First-principles data

Crystal, Space group, System, Method, Calculated bandgap energy [eV]
PtF4 (platinum tetrafluoride), "Fdd2, #43", -, HSE, 3.40
ordered W0.25Mo0.75Te0.5Se1.5, "P-6m2, #187", -, r2SCAN+rVV10, 0.62
K2SeBr2Cl4, "I4/mmm, #139", -, HSE, 2.55
TiPuKO5, "C2/c, #15", -, r²SCAN, 1.04
NiCo3Fe3, "R3m, #160", "(11-20) face, 6.2 Å film", r²SCAN, 0.00
Cd4OS3, "Pmn2_1, #31", -, HSE, 1.77
AgC2N5, P21/c, -, HSE, 4.38
ZnBe2Cu3, "P4/mmm, #123", -, r²SCAN, 0.00